crystal; symmetry; functional; result
Al2GeO4(OH)2; C2/c; r2SCAN; "rms displacement along one axis at 0 K (Al) 0.043 Å; rms displacement along one axis at 0 K (Ge) 0.033 Å; rms displacement along one axis at 0 K (O) 0.052 Å; rms displacement along one axis at 0 K (H) 0.145 Å"
RuZrI6; P31m, #157; r2SCAN+rVV10; "rms displacement along one axis at 0 K (Zr) 0.042 Å; rms displacement along one axis at 0 K (Ru) 0.039 Å; rms displacement along one axis at 0 K (I) 0.046 Å"